Simulation summary

compound & space group & functional & result \\
\hline
YbCs₂Cl₄ & I4/mmm, no. 139 & N12 & volume of the unit cell 485.4 Å³; number of atoms in the cell 14; volume per atom 34.67 Å³ \\
Ni₃Mo₂P & P6₃/mmc, no. 194 & PET-OMat-S (machine-learned potential) & unit cell volume (Z = 2) 144.2 Å³; volume per atom 12.02 Å³ \\
MoFe₂Si & Fm3̄m, no. 225 & r2SCAN & unit-cell volume (16 atoms) 196.3 Å³ \\
In₄NiCa & Pmma, no. 51 & r2SCAN & volume of the unit cell 269.6 Å³; number of atoms in the cell 12; volume per atom 22.47 Å³ \\
CaLi₂Ge & Fm3̄m, no. 225 & PET-OMAD-S (machine-learned potential) & volume of the conventional unit cell 280.6 Å³; number of atoms in the cell 16 \\
HgTe & F-43m & PET-OMat-S+D3(BJ) (machine-learned potential) & volume of the conventional unit cell 281.4 Å³; number of formula units Z 4 \\
WPbBaO₆ & P312, no. 149 & PBEsol & unit-cell volume (9 atoms) 146.8 Å³; volume per atom 16.31 Å³ \\
YCdSi & P-62m & PBEsol & unit cell volume (9 atoms) 186.3 Å³; volume per atom 20.70 Å³ \\
La4YTi4N10 & I4/mmm & r2SCAN & volume of the conventional unit cell (Z = 2) 537.7 Å³ \\
TiPdO₂ & Pm, no. 6 & r2SCAN+U+rVV10 & conventional cell volume (32 atoms) 383.0 Å³ \\
Sn₈CuCo & C222, no. 21 & SevenNet-l3i5 (machine-learned potential) & unit-cell volume 474.9 Å³; number of formula units Z 2; volume per atom 23.75 Å³ \\
ZrHf₃P₃O & Imma, no. 74 & PBEsol & volume of the conventional unit cell (Z = 4) 514.0 Å³ \\
CuCs₂Cl₃Br & I4mm, no. 107 & MACE-MPA-0 (machine-learned potential) & unit-cell volume (14 atoms) 475.2 Å³ \\
MgHf3ZrN5 & Cm & r2SCAN & cell volume 227.4 Å³; number of atoms in the cell 20 \\
Hf₂SSe₃ & P3m1, no. 156 & LDA & volume of the conventional unit cell 135.7 Å³; number of atoms in the cell 6 \\
Ti₂Zr₂O₇ & P1̄, no. 2 & r2SCAN & volume of the unit cell 255.6 Å³; number of atoms in the cell 22 \\